Computed values

According to rev-vdW-DF2, BaCa2I6 [P-31m, #162] (at 1 GPa) has a calculated band gap of 3.2 eV.